According to PBEsol, CsRbAgBiBr6 (P4mm, tetragonal) has a volume of the unit cell (Z = 1) of 358.1 Å³. According to r2SCAN, LiCu2Au (P4/nmm, tetragonal) has a volume of the unit cell (Z = 2) of 107.3 Å³ and a volume per atom of 13.41 Å³. At the r2SCAN+U level, Sr2FeUO6 (P21/c) shows a volume of the unit cell (Z = 2) of 281.0 Å³ and a volume per atom of 14.05 Å³. According to r2SCAN, Cu3MnFeS4 (I-42m, tetragonal) has a volume of the unit cell of 627.1 Å³ and a number of formula units Z of 4. According to rigid-ion Morse (force field), gittinsite (CaZrSi2O7) has a volume of the unit cell (Z = 2) of 277.1 Å³ and a volume per atom of 12.60 Å³. At the HSE06 level, TaPt3 (P2_1/m, monoclinic) shows a volume of the unit cell of 246.9 Å³ and a number of atoms in the cell of 16. At the r2SCAN+U level, Bi2NiHfO6 (P2_1/c, monoclinic) shows a volume of the unit cell of 256.2 Å³ and a number of formula units Z of 2. According to r2SCAN, TiPtZn (P-3m1, trigonal) has a volume of the unit cell (Z = 2) of 91.48 Å³.